Calculated properties

Within optB88-vdW, a sheet of rhombohedral Ag2Br6Cr (space group R-3) (2L) (remark: doubtful: the smearing may have much effect on the result) is found to have a net magnetic moment μ of 0.29 μB per atom.
Electrons in triclinic La2MgO12Sr2Ti3 (space group P1) was studied in HSE06 + SOC, where its absolute Seebeck coefficient S(T = 900 K) at doping level N = 1e+18 cm⁻³ equals -652 μV K⁻¹, its absolute Seebeck coefficient S(T = 900 K) at doping level N = 1e+19 cm⁻³ equals -454 μV K⁻¹, its absolute Seebeck coefficient S(T = 900 K) at doping level N = 1e+20 cm⁻³ equals -256 μV K⁻¹ and its absolute Seebeck coefficient S(T = 900 K) at doping level N = 1e+21 cm⁻³ equals -74 μV K⁻¹.
amorphous Zr51Ca28Ti16P5 was studied in r2SCAN (remark: a learned potential made the glass; the alloy has partly unmixed; this method failed its lab check), where its total thermal conductivity k (600 K) equals 7.76 W/mK.
Within r2SCAN+rVV10, C13H14BrNO2S2 (space group P-1) is found to have an energy above the convex hull of 286 meV/atom, a crystal binding energy relative to isolated atoms of 4.65 eV/atom and a density of 1.71 g/cm^3.
Electrons in orthorhombic B2Ir2Sr (space group Fddd) was studied in HSE06 + SOC, where its absolute Seebeck coefficient S(T = 600 K) at doping level N = 1e+18 cm⁻³ equals 17 μV K⁻¹, its absolute Seebeck coefficient S(T = 600 K) at doping level N = 1e+19 cm⁻³ equals 16 μV K⁻¹, its absolute Seebeck coefficient S(T = 600 K) at doping level N = 1e+20 cm⁻³ equals 15 μV K⁻¹ and its absolute Seebeck coefficient S(T = 600 K) at doping level N = 1e+21 cm⁻³ equals -1 μV K⁻¹.
orthorhombic Cu2O3Sr (space group Cmmm) (temp. 300 K) was studied in r2SCAN, where its v_median of heat carriers along the axis of largest κ equals 2.9 km/s and its median lifetime of phonons carrying heat along the best-conducting direction equals 4.6 ps.
CeAl4 (space group I4/mmm) was studied in r2SCAN, where its mean atomic volume equals 20.6 Å^3/atom.
Rb2PdHg2Cl8 (space group C2/m) was studied in PBEsol+DMFT, where its max. long-lived d moment (PM state) equals 0.011 μB and its largest instantaneous d-electron local moment equals 0.807 μB.